{"compound": "rhombohedral Ti3VC3N", "space_group": "R3m", "system": "spin-orbit: if heavy", "method": "DFT-r2SCAN", "lowest principal value of ρe-ph at 300 K from r2SCAN with any correction for spin-orbit interaction [μΩ-cm]": 33.36, "resistivity anisotropy ρ_max/ρ_min (r2SCAN, with any spin-orbit correction)": 1.07, "r2SCAN Ziman electron-phonon resistivity at 77 K, SOC-corrected where applicable [μΩ-cm]": 2.06, "phonon-limited TCR at 300 K [% per K]": 0.473, "τ_Drude (300 K, r2SCAN, SOC-corrected where applicable) [fs]": 8.6, "plasma frequency (r2SCAN, with any SOC correction) [eV]": 4.08}
{"compound": "rhombohedral Co3Ni4CuSi16", "space_group": "R-3m", "system": "spin-orbit: if heavy", "method": "DFT-r2SCAN", "lowest principal value of ρe-ph at 300 K from r2SCAN with any correction for spin-orbit interaction [μΩ-cm]": 9.65, "resistivity anisotropy ρ_max/ρ_min (r2SCAN, with any spin-orbit correction)": 1.03, "r2SCAN Ziman electron-phonon resistivity at 77 K, SOC-corrected where applicable [μΩ-cm]": 1.01, "temperature coefficient of the phonon-limited resistivity at 300 K (r2SCAN, with any spin-orbit correction) [% per K]": 0.411, "τ_Drude (300 K, r2SCAN, SOC-corrected where applicable) [fs]": 24.1, "plasma frequency (r2SCAN, with any SOC correction) [eV]": 4.55}
{"compound": "monoclinic Zr2V2C3", "space_group": "C2/m", "method": "DFT-r2SCAN", "lowest principal value of ρe-ph at 300 K from r2SCAN with any correction for spin-orbit interaction [μΩ-cm]": 28.56}